| formula | symmetry | method | result | measured |
|---|---|---|---|---|
| Cl6H2Pu | #15 | r2SCAN+rVV10 shifted to the HSE06 gap | zero-frequency electronic refractive index 1.79; high-frequency dielectric constant ε_∞ 3.21; optical constant n at 589 nm 1.87; birefringence in the long-wavelength limit 0.104; optical birefringence at 589 nm 0.147; absorption threshold for vertical transitions at α = 1 μm⁻¹ 2.48 eV | - |
| NaYSiO4 (sodium yttrium orthosilicate) | #62 | r2SCAN shifted to the HSE06 gap | zero-frequency electronic refractive index 1.66; high-frequency dielectric constant ε_∞ 2.77; optical constant n at 589 nm 1.68; birefringence in the long-wavelength limit 0.030; optical birefringence at 589 nm 0.033; V_d 60 | NaYSiO4 (phase not stated): refractive index = 1.804 (at 589 nm, least principal value) |
| Na2NiO2 | Cmc21 | r2SCAN+U shifted to the HSE06 gap | zero-frequency electronic refractive index 1.88; high-frequency dielectric constant ε_∞ 3.52; optical constant n at 589 nm 1.93; birefringence in the long-wavelength limit 0.164; optical birefringence at 589 nm 0.184; V_d 22 | - |
| libethenite-type cobalt hydroxyphosphate | - | r2SCAN+U shifted to the HSE06 gap | zero-frequency electronic refractive index 1.69; high-frequency dielectric constant ε_∞ 2.86; optical constant n at 589 nm 1.71; birefringence in the long-wavelength limit 0.012; optical birefringence at 589 nm 0.014; V_d 49 | - |
| Ag3Cl3F2 | #8 | r2SCAN shifted to the HSE06 gap | zero-frequency electronic refractive index 4.83; high-frequency dielectric constant ε_∞ 23.3; optical constant n at 589 nm 1.11; birefringence in the long-wavelength limit 2.707; optical birefringence at 589 nm 0.121; absorption threshold for vertical transitions at α = 1 μm⁻¹ 0.41 eV | - |